Simulation summary

We ran PBE+U on K6V2O7 [No. 14] and found that its unit cell volume is 585.6 Å³, its number of atoms in the cell is 30 and its volume per atom is 19.52 Å³. When ordered Zn2Sn0.5Si0.5O4 [No. 216] is calculated with r²SCAN, the unit cell volume is 595.1 Å³, the number of atoms in the cell is 56 and the volume per atom is 10.63 Å³.